First-principles data

Formula; Space group; Method; Intrinsic S_aa(300 K) [μV K⁻¹]; Intrinsic S_aa(600 K) [μV K⁻¹]; Intrinsic S_aa(900 K) [μV K⁻¹]; Thermoelectric power of the undoped crystal parallel to the c axis at 600 K [μV K⁻¹]; Thermoelectric power of the undoped crystal parallel to the c axis at 900 K [μV K⁻¹]
Sb2Se2S; R-3m; HSE06 + spin-orbit coupling; -106; -64; -40; 75; 124